DFT results

1. K<sub>2</sub>Zn<sub>2</sub>ZrS<sub>5</sub> (Cmcm): DFT-HSE06 computed band gap 1.6 eV
2. B2 TiIr (100) surface, top layer a half-occupied layer of Ti, then Ir: DFT-r2SCAN electron work function 3.5 eV
3. Sc<sub>4</sub>Pd<sub>3</sub>Zn (P4/mmm): DFT-PBEsol (remark: doubtful) near-Fermi-level density of states (DOS, window half-width ≈ 0.2 eV) 0.682 states/eV per atom
4. Li4Ca(BO3)2 (Pnnm), B vacancy: DFT-HSE06 (remark: further charges may be stable) double donor level (+2/+1) above E<sub>v</sub> 0.35 eV, double donor level (+2/+1) below E<sub>c</sub> 6.33 eV, donor level (+1/0) above E<sub>v</sub> 2.56 eV, donor level (+1/0) below E<sub>c</sub> 4.12 eV, acceptor level (0/-1) above E<sub>v</sub> 2.73 eV, acceptor level (0/-1) below E<sub>c</sub> 3.96 eV